Formula	Space group	Case	Theory	Remark	Result
FeAlF6	No. 148	-	r²SCAN+U	-	rms displacement at 298 K (Fe, c) 0.066 Å; rms displacement at 298 K (Fe, perpendicular to c) 0.069 Å; rms displacement at 298 K (Al, c) 0.067 Å; rms displacement at 298 K (Al, perpendicular to c) 0.070 Å; rms displacement at 298 K (F, c) 0.098 Å; rms displacement at 298 K (F, perpendicular to c) 0.096 Å
Cs2SO4	Pnma	interstitial Li	r²SCAN with HSE06 band edges	further charges may be stable	unpaired electrons (charge +1) 0.00; unpaired electrons (charge 0) 1